Calculated properties

Formula & Space group & Theory & Volume of the unit cell (Z = 2) [Å³] & Volume per atom [Å³] \\
\hline
AgHg$_{2}$InS$_{4}$ & Cm & HISS+SOC & 397.7 & 24.86 \\